When a-Fe0.59Mn0.17Ta0.16Mo0.08 is calculated with r2SCAN (remark: a learned potential made the glass; some cells are partly ordered), the vibrational entropy S_vib at 300 K is 3.81 k_B per atom and the zero-point vibrational energy is 34.2 meV per atom.